Computed values

Calculations on Zr6RhBi2 (P-62m) with DFT-r2SCAN yield a states at Fermi level with spin-orbit coupling of 0.61 per eV per atom.

Calculations on tetragonal Nb3Rh2Ir (P4/mmm) with DFT-r2SCAN yield a states at Fermi level with spin-orbit coupling of 0.80 per eV per atom and a cohesive energy with spin-orbit coupling of 6.49 eV/atom.

Calculations on orthorhombic HfZrSi (Ima2) with DFT-r2SCAN yield a states at Fermi level with spin-orbit coupling of 0.42 per eV per atom and a cohesive energy with spin-orbit coupling of 6.22 eV/atom.

With DFT-r2SCAN, we obtain for monoclinic IrPtP (P21/c) a states at Fermi level with spin-orbit coupling of 0.29 per eV per atom and a cohesive energy with spin-orbit coupling of 5.38 eV/atom.

With DFT-r2SCAN, we obtain for La3NiPt2 (Pnma) a states at Fermi level with spin-orbit coupling of 0.73 per eV per atom and a cohesive energy with spin-orbit coupling of 5.30 eV/atom.

With DFT-r2SCAN, we obtain for monoclinic Sr8MgAu2 (C2/m) a states at Fermi level with spin-orbit coupling of 0.88 per eV per atom.

Calculations on tetragonal Ca2Cu4SbAs3 (P-4m2) with DFT-r2SCAN yield a states at Fermi level with spin-orbit coupling of 0.23 per eV per atom.

With DFT-r2SCAN, we obtain for orthorhombic FeNi4Ir (Cmmm) a states at Fermi level with spin-orbit coupling of 0.59 per eV per atom and a cohesive energy with spin-orbit coupling of 4.94 eV/atom.